According to HSEsol, MoTiN (space group P4/nmm) has a DOS within ~0.4 eV of EF of 0.407 states/eV per atom.